Formula  Symmetry  Theory  Remark  Magnetization M [μB per atom]
chromium diarsenide (CrAs2)  Pnnm, no. 58  PBEsol+SOC  not the ground state  0.7